Computed values

| compound | symmetry | method | remark | total magnetic moment per formula unit [Bohr magnetons] |
|---|---|---|---|---|
| TaW2Ga2B4 | Immm | DFT-r2SCAN | - | 0.00 |
| NiIrMnTa | Pmmm | DFT-r2SCAN | another spin order may be lower | 2.80 |
| TiSr2BaO5 | P4/ncc | DFT-r2SCAN | - | 0.00 |
| Au4SeS | P-43m | r²SCAN+D4 | - | 0.00 |